Simulation summary

crystal; symmetry; theory; result
CuPt3Sr4; Pmm2, orthorhombic; r²SCAN+rVV10; "elastic shear modulus 25 GPa; modulus of elasticity in tension 65 GPa"
V3NbSe2S6; Pmm2, orthorhombic; r²SCAN+rVV10; "elastic shear modulus 26.5 GPa; modulus of elasticity in tension 66.7 GPa; Poisson ratio (ν) 0.26; mass density 4.33 g/cm^3; K 34.6 GPa; universal anisotropic index 6.1"